With HSE06 hybrid DFT, we obtain for Ta2Re in I4/mmm (on the lattice of Ta2Cr) a single-crystal elastic constant C13 of 223.0 GPa, a single-crystal elastic constant C33 of 496.8 GPa, a single-crystal elastic constant C44 of 174.5 GPa, a Poisson's ratio (Hill) of 0.283, a polycrystalline longitudinal elastic wave velocity vl of 5.400 km s⁻¹ and a transverse sound velocity vt of the polycrystalline aggregate of 2.972 km s⁻¹.

Calculations on chlorine incorporated on the sulfur sublattice in AsSF in P2_1/m with r²SCAN+rVV10 with HSE06 band edges yield an unpaired electron number in the q = +1 state of 0.00, an unpaired electron number in the q = 0 state of 1 and an unpaired electron number in the q = -1 state of 0.00.

Calculations on electron transport in Mg2SeS in I-42d with r²SCAN with spin–orbit coupling yield a (PF/τ)_max (300 K, abs(S) ≥ 100 μV/K) of 2.0 ×10¹⁰ W/(m K² s) and a (PF/τ)_max (600 K, abs(S) ≥ 100 μV/K) of 6.7 ×10¹⁰ W/(m K² s).

With r²SCAN with HSE06 band edges, we obtain for S on B's site in CaB4S7 in Pmn21 (site 4b at 0.12 0.67 0.37, in the growth that favours it most) (remark: further charges may be stable) an E_f(q = +3, EF = E_VBM) of 0.84 eV, an E_f(q = +2, EF = E_VBM) of 1.29 eV, an E_f(q = +1, EF = E_VBM) of 1.97 eV, an E_f(q = 0, EF = E_VBM) of 3.31 eV, an E_f(q = -1, EF = E_VBM) of 4.95 eV and an E_f(q = -2, EF = E_VBM) of 7.95 eV.

With r2SCAN meta-GGA, we obtain for full-Heusler YbNi2Sn a plasma energy ħω_p of 3.71 eV, a r.m.s. Fermi speed of 1.96 ×10⁵ m/s and a charge-current spin polarization Pj of 49 %.

Calculations on the Y4GeO8 (110) surface in Pnma (YO-terminated, with O beneath, from the bulk band edges) with r2SCAN meta-GGA yield a surface ionization potential (IP) of 4.53 eV.

Calculations on CoCr(PO4)2 in P2_1/m with r²SCAN+U yield a Cr quadrupolar coupling magnitude of 14.4 MHz and a position of the highest-frequency peak in the chromium NQR spectrum of 7.29 MHz.

With r2SCAN meta-GGA, we obtain for Ta2NiRh in P4mm a Ta 5d partial density of states at the Fermi level per eV per Ta atom of 0.39, a Ni 3d partial density of states at the Fermi level per eV per Ni atom of 0.29 and a Rh 4d partial density of states at the Fermi level per eV per Rh atom of 0.44.

With r²SCAN+rVV10, we obtain for Y3Se2S2 in C2/m an unscreened Drude plasma energy of 3.21 eV, a minimum Drude plasma frequency over polarization directions of 2.87 eV, an energy of the lowest plasmon mode of 1.52 eV, a transparency window width above the plasmon energy of 1.58 eV, a solar absorptance at zero transmittance of 69 % and a visible transmittance T_vis at a film thickness of 10 nm of 90 %.

In the lab, LuVO4 (I41/amd) shows a thermal conductivity of 7.96 W/(m K) (zircon type, along a). With Boltzmann equation in the hybrid HSE06, we obtain for zircon LuVO4 a coherence fraction κC/κL at 300 K (HSE06, BTE) of 4.80 %, a ratio of maximum to minimum directional lattice thermal conductivity at 300 K from the Boltzmann transport equation with HSE06 of 1.24, a smallest principal value of the HSE06 BTE lattice thermal conductivity tensor at 300 K of 5.97 W/(m K), a mean frequency-normalised phonon linewidth at 300 K from HSE06 Boltzmann transport of 2.27 % and a HSE06 lattice thermal conductivity κ_lat at 300 K, averaged over x, y and z of 6.44 W/(m K).

With r2SCAN meta-GGA, we obtain for Ti5Al2C3 MAX phase a minimum over directions of the r2SCAN phonon-limited resistivity ρ at 300 K of 11.12 μΩ cm.

Calculations on a film of hexagonal MoTe2(0001) on trigonal La2O2Se(0001) with r²SCAN+rVV10 yield a work of separation per unit area of 0.37 J m⁻², a minimum atom–atom distance between film and substrate of 3.27 angstrom and an interface dipole (ID) of 0.13 eV.

Calculations on Zr3Co4Ge2Si2 in Immm with HSE06 hybrid DFT yield a theoretical energy band gap of 0.00 eV.

Calculations on Pd6InBi11 in Cm with r2SCAN meta-GGA yield a bulk elastic modulus of 57 GPa.

Calculations on ScFeCo2 in R-3m with r2SCAN meta-GGA yield a N(EF) of 0.66 per eV per atom.

With r2SCAN meta-GGA, we obtain for Y3Sc2InN6 in P2/m a hole effective mass (harmonic mean over directions) of 0.430 mₑ, a Γ-point frequency of the computational cell's topmost phonon branch of 635.9 1/cm and an energy of mixing ΔE_mix (reference states: Sc5InN6 and Y5InN6, both in space group P2/m) of 60.82 meV/atom.